Calculated properties

Within r2SCAN+U, NiFeF6 (nickel iron fluoride) (#14) is found to have a calculated direct gap E_g^dir of 1.64 eV.